| crystal | symmetry | system | method | remark | result |
|---|---|---|---|---|---|
| AgAl3As2Te2 | P-4m2 | Tb on Ag's site | r²SCAN+rVV10 with HSE06 band edges | further charges may be stable | zero-phonon line (ZPL) for hole capture at q = +1 0.93 eV; relaxation energy for hole capture in charge state +1 0.10 eV; vertical emission energy for radiative hole capture by the +1 state 0.83 eV; emission linewidth at 300 K for hole capture by the +1 charge state 0.17 eV |
| Ag$_3$Zn$_4$Al$_4$ | #2 | - | r2SCAN meta-GGA | - | ε$_1$ at 633 nm -28; ε″(633 nm) 18 |
| C6H8IN3O2 | P-1 | - | r²SCAN+rVV10 | - | mean Bader charge on carbon atoms 0.42 e; mean Bader charge on hydrogen atoms 0.09 e; mean Bader charge on oxygen atoms -0.52 e; mean Bader charge on nitrogen atoms -0.76 e; mean Bader charge on iodine atoms 0.05 e |
| NbPt | #129 | - | RPA@r²SCAN | - | ΔH$_f$ -0.58 eV atom⁻¹ |
| Y6Zn3AlGa2 | Immm | +1.2% uniaxial strain along [001] | HSE06 hybrid DFT | - | calculated electronic band gap 0.00 eV |
| GdLuHg$_2$ | #123 | - | r2SCAN meta-GGA | - | asymmetry parameter of the electric field gradient at Gd 0.00; V$_{zz}$(Lu) 3.23 ×10²¹ V/m²; asymmetry parameter of the electric field gradient at Lu 0.00 |
| CaRuRhAs$_2$ | #119 | - | PET-MAD-S 1.6 (machine-learned potential) | - | lowest zone-center optical phonon frequency (negative if imaginary) 128.5 1/cm |
| GaAl$_3$P$_2$As$_2$ | #38 | -2.4% biaxial strain in the (010) plane | optB88-vdW | - | calculated minimum direct energy gap 1.146 eV |
| Ni2Pt2Cu | Immm | - | r2SCAN meta-GGA | - | R at λ = 450 nm 63 %; R at λ = 550 nm 66 %; R at λ = 633 nm 70 %; R at λ = 650 nm 71 % |
| lacunar spinel GaV$_4$Se$_8$ | #216 | - | HSE06 hybrid DFT | - | m*$_{DOS}$ (electrons) 4.7 m0; effective density of states in the conduction band at 300 K 2.6e+20 cm⁻³; hole effective mass m$_h$* 1.3 m0; m$_h$* (DOS) 2.5 m0; VB effective density of states at 300 K 1e+20 cm⁻³ |
| calcium metavanadate | #12 | Ge atom occupying an O lattice site (Ge$_\text{O}$) (site 3 of 3), 1 in 18 | DFT (PBEsol) | doubtful: differences from other cells or methods may come from unequal k-meshes, smearings or other settings | max. atomic spin moment m$_s$ 0.923 μB |
| Ba$_{11}$Sb$_{10}$ | #71 | - | r²SCAN+rVV10 | - | resistivity × MFP, worst axis 954 ×10⁻¹⁶ Ω m² |
| YPd$_2$Ge$_2$ | #139 | - | r2SCAN meta-GGA | without LO-TO splitting | top zone-centre optical mode 263 1/cm |
| SrFeNiP2 | I-4m2 | - | HSE06 hybrid DFT | - | calculated electronic band gap 0.00 eV |
| Re$_2$P | #62 | - | r2SCAN meta-GGA | - | mean Bader charge on rhenium atoms 0.20 e; mean Bader charge on phosphorus atoms -0.39 e |
| HfZr5 | P-62m | - | r2SCAN meta-GGA | - | Hf–Zr nearest-neighbor distance 3.16 angstrom; shortest Zr–Zr distance 3.18 angstrom |
| NbWIr6 | P-3m1 | 2 + 2 superlattice | MACE-MPA-0 (machine-learned potential) | - | ΔH$_f$ -0.44 eV atom⁻¹ |
| SmHoNCl$_3$ | #12 | - | r²SCAN+rVV10 | - | b-axis hole mass m$_h$,b 0.75 m0 |
| Sr$_2$Pt$_4$As$_2$P | #119 | - | r2SCAN meta-GGA | - | Fermi-level density of states g(E$_F$) in the presence of SOC 0.58 per eV per atom |
| Pt2B | - | (010) film, about 8 Å thick, with Ni for the outermost Pt | DFT (PBEsol) | - | calculated electronic band gap 0.00 eV |
| Ru$_5$Rh | #155 | (10$\bar{1}$0)-oriented surface, 8.1 Å film | HSE06 hybrid DFT | - | work function φ 4.38 eV |
| Mo (110) (Im$\bar{3}$m) covered by AlN (10$\bar{1}$0) (P6$_3$mc) | - | - | r²SCAN+rVV10 | an idealized interface; this method failed its lab check | inverse interface capacitance (electronic response only) -1.5 m²/F; EOT adder in the frozen-ion approximation -0.5 angstrom |
| a-As–Se–S (25 at.% As, 70 at.% Se and 5 at.% S) | - | - | r²SCAN+rVV10 | a learned potential made the glass | material density 4.233 g cm⁻³; E-modulus 13.266 GPa; average number of nearest neighbors per atom 2.257; mean bond distance 2.389 angstrom; formation energy 0.011 eV atom⁻¹ |
| Ca₂GaLaS₅ | No. 62 | - | r2SCAN meta-GGA | - | average volume per atom 23.1 Å³/atom |
| YAgGa2 | Pnma | - | r2SCAN meta-GGA | - | abs. cross section per particle volume (small sphere in water, 400–700 nm) 9.6 μm²/μm³; abs. cross section per particle volume (small sphere in water, 700–1350 nm) 3.0 μm²/μm³ |
| Ba$_2$CaSnS$_4$ | #10 | - | r²SCAN+SOC | - | relaxation-time-normalized electrical conductivity of the undoped crystal at 900 K 0.00033 ×10¹⁸ per Ω m s |
| Sr$_2$Rh$_4$AuSb$_3$ | #115 | - | r2SCAN meta-GGA | - | density of states at the Fermi level 0.66 per eV per atom |
| Ca$_3$PaPu$_2$N$_6$ | #12 | - | r2SCAN meta-GGA | - | Pa atomic magnetic moment μ(Pa) 0.10 μB; Pu atomic magnetic moment μ(Pu) 4.00 μB |
| silicon dioxide | #122 | C atom occupying an O lattice site (CO) | r²SCAN with HSE06 band edges | - | zero-phonon line (ZPL) for hole capture at q = -1 5.41 eV; relaxation energy for hole capture in charge state -1 1.36 eV; avg. phonon energy (h⁺ capture at q = -1) 83 meV; lower bound on the Huang–Rhys factor S for hole capture in charge state -1 16.4; classical NMP hole-capture barrier (initial charge state -1) 3.00 eV; vertical emission energy for radiative hole capture by the -1 state 4.05 eV |
| amorphous zinc-tin-oxygen (20 at.% Zn, 20 at.% Sn and 60 at.% O) | - | N atom occupying an O site (NO) | HSE06 hybrid DFT | this method missed its lab check; a learned potential made the glass | 1σ site-to-site variation in the vertical trap level above E$_V$, charge state change -1 to 0 0.21 eV |
| potassium metaantimonate | #148 | - | r²SCAN shifted to the HSE06 gap | - | refractive index at 589 nm (E ⊥ c) 1.78; n (E ∥ c, λ = 589 nm) 1.74 |
| BaGa(BO$_3$)F$_2$ | #176 | Mg atom occupying a Ga lattice site (MgGa) | r²SCAN with HSE06 band edges | further charges may be stable | number of unpaired electrons per defect of charge 0 1; number of unpaired electrons per defect of charge -1 0.00 |